Compound  Space group  Functional  Mean distance from the Al site to its 9 nearest neighbours [Å]
Al2Cu2S2TeSe  Cm  HSE06  2.826